First-principles data

| crystal | symmetry | theory | result |
|---|---|---|---|
| orthorhombic ScAlN2 | Pmmm | PBEsol | conventional cell volume (12 atoms) 117.7 Å³ |
| PdInF6 | C2/m | rev-vdW-DF2 | conventional cell volume (Z = 2) 227.3 Å³ |
| tetragonal Li2MgZnAs2 | P-4m2 | r2SCAN | conventional cell volume (6 atoms) 109.9 Å³; volume per atom 18.32 Å³ |
| tetragonal TaSbSe5 | I4mm | PBE | conventional cell volume 678.1 Å³; number of atoms in the cell 14 |